Within r²SCAN, Ca₂Ag₃Sn₂ (C2/m, no. 12) is found to have a conventional cell volume of 336.0 Å³, a number of formula units Z of 2 and a volume per atom of 24.00 Å³. Cs₂CaGeCl₆ (Fm3̄m, no. 225) was studied in r²SCAN, where its volume of the conventional unit cell (40 atoms) equals 1233 Å³. body-centered cubic Li was studied in GGA-PBE, where its volume of the conventional unit cell (2 atoms) equals 40.59 Å³. Within HSE, BaSrPdZn (R3m, no. 160) is found to have a unit cell volume (hexagonal axes) of 436.3 Å³, a number of formula units Z of 3 and a volume per atom of 36.36 Å³. Within HSE, Cd₄SSe₃ (Cm, no. 8) is found to have a unit cell volume of 449.5 Å³ and a number of formula units Z of 2. LaMg₂As₂ (P3̄m1, no. 164) was studied in r²SCAN, where its unit cell volume equals 120.5 Å³ and its number of formula units Z equals 1. VCoB4 (R3m) was studied in r²SCAN, where its conventional cell volume (hexagonal axes, 18 atoms) equals 141.8 Å³ and its volume per atom equals 7.880 Å³. Within r2SCAN+D4, HfGeTe₃ (Pnma, no. 62) is found to have a cell volume of 644.2 Å³ and a number of formula units Z of 4. Within GFN1-xTB (tight binding), Ga₃AlAs₄ (P4̄m2, no. 115) is found to have a volume of the unit cell of 187.3 Å³ and a number of formula units Z of 1. Within r2SCAN+D4, MoO₂Cl₂ (P2₁, no. 4) is found to have a cell volume (10 atoms) of 220.0 Å³. Within r2SCAN+U+rVV10, CoSn₂O₂F₃ (Pc, no. 7) is found to have a cell volume of 457.3 Å³, a number of atoms in the cell of 32 and a volume per atom of 14.29 Å³. Within r2SCANh, LiLuMo₂O₈ (P2, no. 3) is found to have a volume of the unit cell of 142.6 Å³ and a number of formula units Z of 1. Within rMS-RPBEl, Cs₄H₄TeSSe₂ (Cm, no. 8) (remark: doubtful: it relaxed to a cell whose proportions differ from the given one's by over 8%) is found to have a unit-cell volume (24 atoms) of 998.2 Å³. Ti3Co3RuAl (C2221) was studied in GGA-PBEsol, where its unit-cell volume (Z = 4) equals 409.7 Å³ and its volume per atom equals 12.80 Å³. Ag₂LiInBr₂Cl₄ (P1, no. 1) was studied in r²SCAN, where its volume of the conventional unit cell (Z = 1) equals 254.5 Å³. Within GGA-PBEsol, BaSr3Te4 (Pm-3m) is found to have a unit cell volume of 301.5 Å³ and a number of formula units Z of 1. Within r²SCAN, Mg2PtAl (P63/mmc) is found to have a unit cell volume (8 atoms) of 141.7 Å³. TiHfCN (P4/mmm, no. 123) was studied in r²SCAN, where its volume of the unit cell equals 43.80 Å³ and its number of atoms in the cell equals 4. ZrWMoO₇ (P1, no. 1) was studied in r2SCAN+rVV10, where its cell volume (Z = 2) equals 238.2 Å³. Within MACE-MPA-0 (machine-learned potential), Ca₄SnPbO₈ (P2/m, no. 10) is found to have a unit cell volume of 195.0 Å³ and a number of atoms in the cell of 14. Sn2PbSiGe4 (Pm) was studied in r²SCAN, where its unit cell volume (Z = 1) equals 219.9 Å³. Within GGA-PBEsol, Na3Mn2AsO6 (C2/m) is found to have a cell volume V (24 atoms) of 263.7 Å³. Within PET-OMat-S (machine-learned potential), Mo₂Ag₂Cu (I4mm, no. 107) is found to have a unit cell volume of 155.1 Å³, a number of atoms in the cell of 10 and a volume per atom of 15.51 Å³. As₂O₃ (Pnma, no. 62) was studied in PET-OMat-S+D3(BJ) (machine-learned potential), where its conventional cell volume (20 atoms) equals 278.1 Å³. Within r²SCAN, Mg₂Ni₃P (R3̄m, no. 166) is found to have a volume of the unit cell (hexagonal axes) of 226.8 Å³ and a number of atoms in the cell of 18. Within PET-OMat-S (machine-learned potential), AlInTe2 (Cm) is found to have a cell volume V (8 atoms) of 234.7 Å³ and a volume per atom of 29.34 Å³. HfPbO₄ (Pmmm, no. 47) was studied in GGA-PBEsol, where its unit-cell volume (12 atoms) equals 158.4 Å³. Within GGA-PBE, ZnCrSe₂ (I4̄2d, no. 122) is found to have a volume of the unit cell of 384.0 Å³, a number of formula units Z of 4 and a volume per atom of 24.00 Å³. KNaLi2(SO4)2 (P212121) was studied in r²SCAN, where its unit cell volume equals 721.3 Å³ and its number of formula units Z equals 4. Within HSE, BiMnO₃ (C2/c, no. 15) is found to have a cell volume V of 490.8 Å³, a number of formula units Z of 8 and a volume per atom of 12.27 Å³. B6N5P (P-6m2) was studied in r2SCAN+D3(BJ), where its unit cell volume equals 121.5 Å³ and its number of formula units Z equals 1. Within r²SCAN, orthorhombic LaInO3 (Pnma) is found to have a unit-cell volume (Z = 4) of 281.6 Å³.